1. BaSr3O4 (Cmmm), F on O's site, site 4h at 0.26 0 0.5, in the growth that favours it most: r2SCAN with HSE06 band edges E_form (E_F at midgap) -1.09 eV
2. AgInTeSe (Cc), antisite selenium on the tellurium sublattice, under the most favorable growth conditions for the defect: r2SCAN+rVV10 with HSE06 band edges E_form (E_F at midgap) 0.05 eV
3. Y3IrO6 (R-3), F on O's site, site 18f at 0.04 0.21 0.4, in the growth that favours it most: r2SCAN with HSE06 band edges E_form (E_F at midgap) 2.33 eV
4. SrAgSF (P4/nmm), cadmium-for-silver substitution, under the most favorable growth conditions for the defect: r2SCAN with HSE06 band edges (remark: further charges may be stable; The perfect crystal gains by a distortion that a defect or a carrier set off in another calculation, so it is probably unstable at 0 K, and these numbers are for the undistorted form) E_form (E_F at midgap) 0.62 eV